Crystal & Space group & System & Functional & Remark & Result \\
\hline
spinel cobalt rhodium oxide & - & for T = 300 K & r2SCAN+U & - & phonon thermal conductivity (κ_ph) 67 W/mK; κ_lat without phonon-isotope scattering 67 W/mK; phonon thermal conductivity κ_ph in grains of size 100 nm 25 W/mK; thermal diffusivity of the lattice 24 mm²/s; volumetric heat capacity at constant volume 2.78 MJ/(m³ K); specific-heat-weighted anharmonic phonon linewidth in percent of frequency 0.31 \\
BiLa3O3 & C2/m & - & r2SCAN meta-GGA & - & ratio of bulk modulus to shear modulus 2.41; longitudinal speed of sound 4.27 km/s; v_t 2.21 km/s; v_m 2.47 km/s; Debye temperature 261 K; κ_L,min 0.61 W/mK \\
Pt4La3As2 & C2/m & - & r2SCAN meta-GGA & - & cell volume per atom 22.7 Å³/atom \\
IrCoScB2 & I-4m2 & - & r2SCAN meta-GGA & - & Sc 3d electron count per atom (filled states) 1.8; E_F-referenced center of mass of the occupied Sc 3d partial DOS -2.86 eV; Co 3d electron count per atom (filled states) 7.9; E_F-referenced center of mass of the occupied Co 3d partial DOS -1.82 eV; Ir 5d electron count per atom (filled states) 7.8; E_F-referenced center of mass of the occupied Ir 5d partial DOS -4.06 eV \\
HP-clinoenstatite magnesium metasilicate & - & N_O, 8f site at (0.15, 0.44, 0.58), most favorable growth conditions for the defect & r2SCAN with HSE06 band edges & further charges may be stable & ΔE_f(q = 0) with the Fermi energy at the VBM 2.06 eV; ΔE_f(q = -1) with the Fermi energy at the VBM 4.63 eV \\
Al2InBAs4 & Amm2 & - & PET-MAD-S 1.6 (machine-learned potential) & - & heat of formation -0.21 eV per atom \\
Ta2RuPt & P4/mmm & - & r2SCAN meta-GGA & - & main component V_zz of the EFG tensor at Ta 2.66 ×10²¹ V/m²; (V_xx − V_yy)/V_zz at the Ta site 0.30; Ta quadrupolar coupling constant C_Q (absolute value) 204 MHz; frequency of the uppermost Ta NQR line 43.4 MHz; main component V_zz of the EFG tensor at Ru 0.80 ×10²¹ V/m²; (V_xx − V_yy)/V_zz at the Ru site 0.00 \\
AmTl5S4 & C2/m & - & r2SCAN+rVV10 & - & partial DOS of Tl 6s states at E_F per eV and Tl atom 0.005; partial DOS of Tl 6p states at E_F per eV and Tl atom 0.016; partial DOS of Am 6d states at E_F per eV and Am atom 0.016; partial DOS of Am 5f states at E_F per eV and Am atom 1.37; partial DOS of S 3p states at E_F per eV and S atom 0.11 \\
stephanite (Ag5SbS4) & - & - & r2SCAN+SOC & The undoped crystal's own electrons and holes change the coefficient by 10 μV/K or more up to 10¹⁸ per cm³ at 900 K, and the second set's often at heavier doping and lower temperature too. Those values hang on the gap, and on giving electrons and holes the same relaxation time. r2SCAN usually makes a gap too narrow. HSE06 gives these bands a gap of 1.54 eV & intrinsic a-axis thermopower at 600 K -306 μV K⁻¹; intrinsic a-axis thermopower at 900 K -205 μV K⁻¹; undoped b-axis Seebeck coefficient at 600 K -791 μV K⁻¹; undoped b-axis Seebeck coefficient at 900 K -556 μV K⁻¹; intrinsic S_cc(600 K) -654 μV K⁻¹; intrinsic S_cc(900 K) -452 μV K⁻¹ \\
Cd3MgO4 & P-43m & In_Cd & HSE06 hybrid DFT & - & (+/0) charge transition level above the VBM 1.80 eV; (+/0) charge transition level below the CBM 0.03 eV \\
TaCo2Si3 & P-4m2 & - & GGA-PBEsol & - & elastic stiffness constant C33 319.7 GPa; elastic stiffness constant C44 83.45 GPa; ν_VRH 0.313; polycrystalline longitudinal sound velocity 6.338 km/s; speed of sound (shear waves, polycrystal) 3.305 km/s; θ_D from the mean sound velocity 459.7 K \\
pyrochlore yttrium hafnate & - & - & HSE06 hybrid DFT & - & calculated E_g (direct) 4.77 eV; calculated electronic band gap E_g with SOC included 4.69 eV \\
YCm4N5 & I4/m & - & r2SCAN meta-GGA & - & Y 4d electron count per atom (filled states) 1.4; E_F-referenced center of mass of the occupied Y 4d partial DOS -2.76 eV; Cm 6d orbital occupancy per atom 1.5; Cm 6d band centre vs. E_F (occupied states) -2.88 eV; Cm 5f orbital occupancy per atom 7.1; Cm 5f band centre vs. E_F (occupied states) -2.68 eV \\
Ni3Si on Si(001), with segregated Ga & - & - & r2SCAN with HSE06 band edges & this method failed its lab check & E_c − E_F at the interface 0.60 eV; E_F − E_v at the interface 0.52 eV \\
TaBa2S2Se2 & I4/mmm & - & PET-OMat-S (machine-learned potential) & - & lowest q = 0 optical phonon frequency ν_opt (minus sign if imaginary) 55.62 cm^-1 \\
Ga5Zn5Ag2 & C2/m & - & r2SCAN meta-GGA & - & interband contribution to ε_2 at 3 eV 9.3; interband contribution to ε_2 at 5 eV 2.1 \\